Within r²SCAN, a (10-10) slab of trigonal V6C5 (V4C4-terminated, with 2 V beneath) is found to have a work function φ of 3.72 eV.
Within r²SCAN+rVV10, W(PO4)2 (P-3m1, no. 164) is found to have an electron effective mass in the ab plane of 0.55 m0 and an electron effective mass along the c axis of 4.8 m0.
KTP-type KGa(PO4)F was studied in r²SCAN, where its 3p orbital population per K atom (occupied states) equals 6.0, its VBM-referenced center of mass of the occupied K 3p partial DOS equals -10.97 eV, its 4s orbital population per Ga atom (occupied states) equals 0.5, its VBM-referenced center of mass of the occupied Ga 4s partial DOS equals -7.16 eV, its 4p orbital population per Ga atom (occupied states) equals 0.7 and its VBM-referenced center of mass of the occupied Ga 4p partial DOS equals -5.03 eV.
Within PET-OMAD-S+D3(BJ) (machine-learned potential), sulphur (P2_1/c, no. 14) (uniaxial strain ∥ [001]: -1.2%) is found to have an energy difference ΔE with respect to the unstrained lattice of 0.145 meV per atom and a longitudinal stress in uniaxial tension (+) or compression (−) of -0.198 GPa.
Np(SO4)2 (C2/m, no. 12) was studied in r²SCAN, where its calculated direct band gap equals 1.23 eV and its calculated fundamental gap including spin–orbit effects equals 1.22 eV.
Cs2RbCa2Cl7 (I4/mmm, no. 139) was studied in r²SCAN+rVV10, where its energy above the hull (EAH) equals 19 meV per atom, its crystal binding energy relative to isolated atoms equals 3.94 eV/atom and its density ρ equals 2.87 g/cm³.
Ba7Cr(BO3)6 (P-1, no. 2) (300 K) was studied in r²SCAN+U, where its median free path ℓ of the phonons that carry heat equals 19 nm, its median group velocity of heat-carrying phonons equals 2.0 km/s and its median relaxation time of heat-carrying phonons equals 7.5 ps.
Within r²SCAN, ZrRhIn2 (I4/mmm, no. 139) is found to have a density of electronic states at ε_F of 0.65 per eV per atom.
Within r²SCAN, AuP (Imma, no. 74) (600 K) is found to have a lattice thermal conductivity of 5.9 W/(m·K), a lattice contribution to thermal conductivity in the isotopically pure limit of 5.9 W/(m·K), a lattice thermal conductivity including grain-boundary scattering (100 nm grains) of 4.0 W/(m·K), a lattice contribution to the thermal diffusivity of 3.4 mm²/s, a ρc_v of 1.75 MJ/(m³ K) and a heat-capacity-weighted anharmonic linewidth (% of frequency) of 3.9.
SrAg2Zn5 (Immm, no. 71) was studied in r²SCAN, where its mean atomic volume equals 19.2 Å^3/atom.
Au6Zn3Ga (P2_1/m, no. 11) was studied in r²SCAN, where its Fermi-level DOS including spin-orbit effects equals 0.27 per eV per atom.
Within r²SCAN, NiRuSb4 (P2/m, no. 10) is found to have a 3d orbital population per Ni atom (occupied states) of 8.9, a band center ε_3d − E_F of occupied Ni states of -2.62 eV, a 4d orbital population per Ru atom (occupied states) of 7.6, a band center ε_4d − E_F of occupied Ru states of -2.58 eV, a 5s orbital population per Sb atom (occupied states) of 1.7 and a band center ε_5s − E_F of occupied Sb states of -9.66 eV.
Within HSE06, BaCuGa2 (Cmcm, no. 63) is found to have a lowest optical-branch frequency at the BZ center (negative for an imaginary mode) of 51.23 cm^-1.
Within HSE06, SrY4S6 (Cmcm) is found to have a calculated energy band gap of 0.00 eV.
The N_O defect in Ba2NdSbO6 (R-3, no. 148) was studied in r²SCAN with HSE06 band edges (remark: further charges may be stable; 4f levels left out), where its transition level ε(3+/2+) measured down from the CBM equals 5.30 eV.
AuBr (001) [P4_2/ncm] on AlSb (110) [F-43m] was studied in r²SCAN+rVV10 with HSE06 band edges, where its band offset VBM(film) − VBM(substrate) equals -0.96 eV and its band offset CBM(film) − CBM(substrate) equals -0.01 eV.
Pd4AgSn (C2/m, no. 12) was studied in r²SCAN, where its Pd 4d projected DOS at the Fermi level (states/eV per Pd atom) equals 0.30, its Ag 4d projected DOS at the Fermi level (states/eV per Ag atom) equals 0.062, its Sn 5s projected DOS at the Fermi level (states/eV per Sn atom) equals 0.14 and its Sn 5p projected DOS at the Fermi level (states/eV per Sn atom) equals 0.33.
The S_F defect in SrCuSF (P4/nmm, no. 129) (in the growth environment that most promotes this defect) was studied in r²SCAN with HSE06 band edges (remark: further charges may be stable), where its ΔH_f (E_F = E_VBM + E_g/2) equals 2.27 eV.
Ag2(NO3)Cl (Pnma, no. 62) was studied in r²SCAN, where its calculated direct band gap equals 2.51 eV.
Ag2MgSiSe4 (I-42m) was studied in Boltzmann equation in r²SCAN, where its average κ_L at room temperature (BTE, r2SCAN) equals 0.82 W/(m·K), its minimum principal component of κ_ph(300 K) from the BTE at the r²SCAN level equals 0.62 W/(m·K), its ratio of maximum to minimum directional lattice thermal conductivity at room temperature from the Boltzmann transport equation with the r2SCAN functional equals 1.48, its ⟨Γ/ω⟩ (phonon BTE, r2SCAN, 300 K) equals 6.02 % and its relative coherence contribution to the lattice thermal conductivity at room temperature (BTE, r2SCAN) equals 19.77 %.
The Cu_Sb defect in příbramite (copper antimony diselenide) was studied in r²SCAN+rVV10 with HSE06 band edges (remark: further charges may be stable), where its transition level ε(-/2-) measured from the VBM equals 0.17 eV, its transition level ε(-/2-) measured down from the CBM equals 1.04 eV, its transition level ε(2-/4-) measured from the VBM equals 0.81 eV and its transition level ε(2-/4-) measured down from the CBM equals 0.40 eV.
Measurements on Fe2O3 (R-3c) find a smallest direct gap of 2.58 eV (corundum, photoelectrochemical spectral response). hematite (iron(III) oxide) was studied in BLYP, where its calculated direct band gap equals 0.57 eV.
Pd15Sn4Te (P4/mmm, no. 123) was studied in r²SCAN, where its ρλ along the worst axis equals 55.7 ×10⁻¹⁶ Ω m².
Au2SiSb5Se6 (P1, no. 1) (closely spaced impurity pair) was studied in BEEF-vdW, where its density of electronic states g(E) within roughly 0.4 eV on either side of the Fermi level equals 0.350 states/eV per atom.
Within r²SCAN, Ca2MnGa3 (P6_3/mmc, no. 194) is found to have an absolute value of the nuclear quadrupole coupling constant of manganese of 13.7 MHz, a Mn NQR frequency ν_NQR (highest line) of 4.11 MHz, an electric field gradient V_zz at Ga of -8.67 ×10²¹ V/m², an EFG asymmetry parameter η at the Ga site of 0.20, an absolute value of the nuclear quadrupole coupling constant of gallium of 35.8 MHz and a Ga NQR frequency ν_NQR (highest line) of 18.0 MHz.
Within r²SCAN, KBa4Bi3O (I4/mcm) is found to have a ΔH_f of -1.48 eV/atom.
Within r²SCAN+rVV10 shifted to the HSE06 gap, Rb2ReI2Br4 (I4/m, no. 87) is found to have a calculated energy difference ΔE (absorption onset minus band gap) of 0.14 eV, a direct absorption onset at α = 10 μm⁻¹ of 2.90 eV, an α_direct at λ = 589 nm of 0.00 per μm and a limiting efficiency of a 0.5-micrometre-thick solar cell based on the direct absorption spectrum of 6.3 %.
MgAcGeBr (R-3m, no. 166) (under 0.5 GPa) was studied in rVV10, where its mean atomic volume equals 30.6 Å^3/atom.
CdIn2SnAs4 (I-42m) was studied in r²SCAN+rVV10, where its shear modulus μ equals 27 GPa and its modulus of elasticity equals 70 GPa.
Within SevenNet-0 (machine-learned potential), CaCdPH (P6_3mc, no. 186) is found to have a ΔH_f of -0.59 eV/atom.
Within r²SCAN, the Pb_Ag defect in Ag3Te (Pm-3m, no. 221) (substitution level 1/24) (remark: doubtful) is found to have a substitutional energy of 0.27 eV.
wurtzite-derived Mg2PN3 was studied in r²SCAN, where its specific heat at constant volume at 298 K equals 0.774 kJ/(kg K).